Computed values

Q: What does r²SCAN give for Ca4SbAsO in I4mm (at 600 K)?
A: The cutoff frequency for 50% of the phonon heat transport is 55 cm-1 and the cutoff frequency for 90% of the phonon heat transport is 219 cm-1.

Q: What does r²SCAN give for YbBa2SbO6 in Fm-3m (at 300 K)?
A: The cutoff frequency for 50% of the phonon heat transport is 80 cm-1 and the cutoff frequency for 90% of the phonon heat transport is 167 cm-1.

Task: estimate the r2SCAN+U result for Co2AgF6 in P-1 (at 300 K).
Answer: cutoff frequency for 50% of the phonon heat transport 61 cm-1 and cutoff frequency for 90% of the phonon heat transport 199 cm-1

Task: estimate the r²SCAN result for Sc5Ge3 in P63/mcm (at 600 K).
Answer: cutoff frequency for 50% of the phonon heat transport 82 cm-1 and cutoff frequency for 90% of the phonon heat transport 187 cm-1

Task: estimate the r2SCAN+U result for Mn2Sr3O6 in I4/mmm (at 600 K).
Answer: cutoff frequency for 50% of the phonon heat transport 77 cm-1 and cutoff frequency for 90% of the phonon heat transport 328 cm-1

Q: What does r2SCAN+rVV10 give for ScSbTe3 in Pnma (at 300 K)?
A: The cutoff frequency for 50% of the phonon heat transport is 30 cm-1 and the cutoff frequency for 90% of the phonon heat transport is 80 cm-1.

Task: estimate the r²SCAN result for MoLa2SiO8 in P21/c (at 300 K).
Answer: cutoff frequency for 50% of the phonon heat transport 51 cm-1 and cutoff frequency for 90% of the phonon heat transport 254 cm-1

Task: estimate the r2SCAN+rVV10 result for Y2Se3 in Fddd (at 300 K).
Answer: cutoff frequency for 50% of the phonon heat transport 38 cm-1 and cutoff frequency for 90% of the phonon heat transport 100 cm-1